Computed values

Crystal & Symmetry & System & Method & Energy in LDA above the mixture of its competing phases [meV per atom] \\
\hline
TiTa4N5 & P63/mmc & compare: mixture & LDA against the same mixture & 18 \\